Calculated properties

When tetragonal Al1 As4 Ga2 In1 (P-42m, no. 111) is calculated with DFT-PBEsol, the volume of the unit cell (8 atoms) is 191.9 Å³.
We ran PET-OMat-S (machine-learned potential) on cubic Co1 Ge1 Pt1 (F-43m, no. 216) and found that its cell volume V (12 atoms) is 182.4 Å³ and its volume per atom is 15.20 Å³.
We ran r²SCAN+rVV10 on tetragonal Br1 Ir1 Th1 (P4/nmm, no. 129) and found that its unit cell volume is 149.6 Å³ and its number of atoms in the cell is 6.
We ran MS1 on tetragonal B1 Ga2 In1 Sb4 (P-4m2, no. 115) and found that its volume of the unit cell (Z = 1) is 219.5 Å³ and its volume per atom is 27.43 Å³.
We ran DFT-PBEsol on tetragonal Al1 Co1 Cu1 Ti1 (P4mm, no. 99) and found that its unit cell volume (Z = 1) is 50.61 Å³.
We ran DFT-r2SCAN on tetragonal Co1 Cu1 Ni1 (P4/nmm, no. 129) and found that its cell volume V is 65.22 Å³ and its number of formula units Z is 2.
When tetragonal Ba2 O6 Sc1 Ta1 (P4/mmm, no. 123) is calculated with DFT-HSE06, the volume of the conventional unit cell (10 atoms) is 139.4 Å³.
When rhombohedral Co2 Mn1 Ni3 O8 (R-3m, no. 166) is calculated with r²SCAN+U, the volume of the unit cell (hexagonal axes, 42 atoms) is 420.4 Å³.